First-principles data

Ni2InSbO6 (R3, no. 146) was studied in PBEsol, harmonic, where its maximum phonon frequency (PBEsol) equals 628 1/cm, its GGA-PBEsol frequency of the leading phonon instability (negative, 0 if absent) equals 0 1/cm and its lowest zone-centre optic phonon wavenumber calculated with PBEsol (negative when imaginary) equals 147 1/cm.
PrPtSb (P63mc) was studied in PBEsol, harmonic, where its maximum phonon frequency (PBEsol) equals 202 1/cm, its GGA-PBEsol frequency of the leading phonon instability (negative, 0 if absent) equals 0 1/cm, its lowest zone-centre optic phonon wavenumber calculated with PBEsol (negative when imaginary) equals 62 1/cm, its Sb-projected mean phonon frequency from PBEsol equals 137 1/cm, its PBEsol rms displacement of Sb along one axis at 298 K equals 0.095 Å and its PBEsol rms displacement of Sb along one axis at 0 K equals 0.037 Å.
Within PBEsol, harmonic, Sm2Au2Cd (P4/mbm) is found to have a maximum phonon frequency (PBEsol) of 144 1/cm, a GGA-PBEsol frequency of the leading phonon instability (negative, 0 if absent) of 0 1/cm, a lowest zone-centre optic phonon wavenumber calculated with PBEsol (negative when imaginary) of 40 1/cm, an Au-projected mean phonon frequency from PBEsol of 81 1/cm, a PBEsol rms displacement of Au along one axis at 298 K of 0.099 Å and a PBEsol rms displacement of Au along one axis at 0 K of 0.0354 Å.
Within PBEsol, harmonic, HfAuAl (P63mc, no. 186) is found to have a maximum phonon frequency (PBEsol) of 334 1/cm, a GGA-PBEsol frequency of the leading phonon instability (negative, 0 if absent) of 0 1/cm, a lowest zone-centre optic phonon wavenumber calculated with PBEsol (negative when imaginary) of 85 1/cm, an Au-projected mean phonon frequency from PBEsol of 101 1/cm, a PBEsol rms displacement of Au along one axis at 298 K of 0.075 Å and a PBEsol rms displacement of Au along one axis at 0 K of 0.031 Å.
Within PBEsol, harmonic, Cu3TeS3Cl (R3m) is found to have a maximum phonon frequency (PBEsol) of 362 1/cm, a GGA-PBEsol frequency of the leading phonon instability (negative, 0 if absent) of 0 1/cm, a lowest q = 0 optical phonon frequency ω calculated with PBEsol (imaginary frequencies given as negative) of 57 1/cm, a Cu-projected mean phonon frequency from PBEsol of 110 1/cm and a PBEsol rms displacement of Cu along one axis at 298 K of 0.170 Å.
Tb2AgZn (P4/mmm, no. 123) was studied in PBEsol, harmonic, where its maximum phonon frequency (PBEsol) equals 148 1/cm, its GGA-PBEsol frequency of the leading phonon instability (negative, 0 if absent) equals 0 1/cm, its lowest zone-centre optic phonon wavenumber calculated with PBEsol (negative when imaginary) equals 77 1/cm, its Zn-projected mean phonon frequency from PBEsol equals 111 1/cm, its PBEsol rms displacement of Zn along one axis at 298 K equals 0.117 Å and its PBEsol rms displacement of Zn along one axis at 0 K equals 0.0511 Å.
SmCo2B2 (I4/mmm, no. 139) was studied in PBEsol, harmonic, where its maximum phonon frequency (PBEsol) equals 633 1/cm, its GGA-PBEsol frequency of the leading phonon instability (negative, 0 if absent) equals 0 1/cm and its lowest zone-centre optic phonon wavenumber calculated with PBEsol (negative when imaginary) equals 139 1/cm.
Within PBEsol, harmonic, ErAu4 (I4/m) is found to have a maximum phonon frequency (PBEsol) of 147 1/cm, a GGA-PBEsol frequency of the leading phonon instability (negative, 0 if absent) of 0 1/cm, a lowest zone-centre optic phonon wavenumber calculated with PBEsol (negative when imaginary) of 79 1/cm, an Au-projected mean phonon frequency from PBEsol of 85 1/cm, a PBEsol rms displacement of Au along one axis at 298 K of 0.087 Å and a PBEsol rms displacement of Au along one axis at 0 K of 0.0336 Å.
Within PBEsol, harmonic, Rh2BeH2 (P4/mmm, no. 123) is found to have a maximum phonon frequency (PBEsol) of 1239 1/cm, a GGA-PBEsol frequency of the leading phonon instability (negative, 0 if absent) of 0 1/cm, a lowest zone-centre optic phonon wavenumber calculated with PBEsol (negative when imaginary) of 68 1/cm, a PBEsol-calculated H phonon band centre ωav of 952 1/cm, a PBEsol rms displacement of H along one axis at 298 K of 0.147 Å and a PBEsol rms displacement of H along one axis at 0 K of 0.1358 Å.
Within PBEsol, harmonic, NaAgBi2S4 (C2, no. 5) is found to have a maximum phonon frequency (PBEsol) of 265 1/cm, a GGA-PBEsol frequency of the leading phonon instability (negative, 0 if absent) of 0 1/cm, a lowest zone-centre optic phonon wavenumber calculated with PBEsol (negative when imaginary) of 34 1/cm, an Ag-projected mean phonon frequency from PBEsol of 70 1/cm, a PBEsol rms displacement of Ag along one axis at 298 K of 0.133 Å and a PBEsol rms displacement of Ag along one axis at 0 K of 0.0494 Å.
NdZn2 (Imma) was studied in PBEsol, harmonic, where its maximum phonon frequency (PBEsol) equals 191 1/cm, its GGA-PBEsol frequency of the leading phonon instability (negative, 0 if absent) equals 0 1/cm, its lowest zone-centre optic phonon wavenumber calculated with PBEsol (negative when imaginary) equals 66 1/cm, its Zn-projected mean phonon frequency from PBEsol equals 131 1/cm, its PBEsol rms displacement of Zn along one axis at 298 K equals 0.103 Å and its PBEsol rms displacement of Zn along one axis at 0 K equals 0.0474 Å.
PrPd2H2 (P6/mmm, no. 191) was studied in PBEsol, harmonic, where its maximum phonon frequency (PBEsol) equals 1394 1/cm, its GGA-PBEsol frequency of the leading phonon instability (negative, 0 if absent) equals 0 1/cm, its lowest zone-centre optic phonon wavenumber calculated with PBEsol (negative when imaginary) equals 65 1/cm, its PBEsol-calculated H phonon band centre ωav equals 846 1/cm, its PBEsol rms displacement of H along one axis at 298 K equals 0.178 Å and its PBEsol rms displacement of H along one axis at 0 K equals 0.1522 Å.